Calculated properties

| compound | symmetry | functional | B_0 [GPa] |
|---|---|---|---|
| HfNb2 | I4/mmm | r²SCAN | 140 |
| PdS10Ti5 | P-1 | r²SCAN | 57 |